Computed values

Compound, Symmetry, Functional, Result
Al9Fe3Ca2, C2/c, r2SCAN, ⟨q_Bader⟩(Ca) 1.28 e; ⟨q_Bader⟩(Fe) -2.35 e; ⟨q_Bader⟩(Al) 0.50 e
Tl2Ca(SeO3)2, C2/m, r2SCAN+rVV10, ⟨q_Bader⟩(Tl) 0.76 e; ⟨q_Bader⟩(Ca) 1.66 e; ⟨q_Bader⟩(Se) 1.98 e; ⟨q_Bader⟩(O) -1.19 e
AgSr2O2F2, I4/mmm, r2SCAN, ⟨q_Bader⟩(Ag) 0.82 e; ⟨q_Bader⟩(Sr) 1.66 e; ⟨q_Bader⟩(O) -1.21 e; ⟨q_Bader⟩(F) -0.87 e
CsBSe3, P2_1/c, r2SCAN+rVV10, ⟨q_Bader⟩(Cs) 0.81 e; ⟨q_Bader⟩(B) 0.84 e; ⟨q_Bader⟩(Se) -0.55 e
SrBi2Se4, Cmcm, r2SCAN+rVV10, ⟨q_Bader⟩(Sr) 1.53 e; ⟨q_Bader⟩(Bi) 1.20 e; ⟨q_Bader⟩(Se) -0.98 e
CH3N4NaO2, P21/c, r2SCAN+rVV10, ⟨q_Bader⟩(Na) 0.89 e; ⟨q_Bader⟩(C) 1.86 e; ⟨q_Bader⟩(O) -1.30 e; ⟨q_Bader⟩(N) -0.48 e; ⟨q_Bader⟩(H) 0.59 e
rock salt dysprosium monosulfide, -, r2SCAN, ⟨q_Bader⟩(Dy) 1.65 e; ⟨q_Bader⟩(S) -1.65 e
In2Pd6Sb, P-62m, r2SCAN, ⟨q_Bader⟩(Pd) -0.33 e; ⟨q_Bader⟩(In) 0.68 e; ⟨q_Bader⟩(Sb) 0.59 e